DFT results

Q: What does r²SCAN+rVV10 give for orthorhombic Th2LaPS4 [P212121]?
A: The calculated direct band gap is 0.96 eV.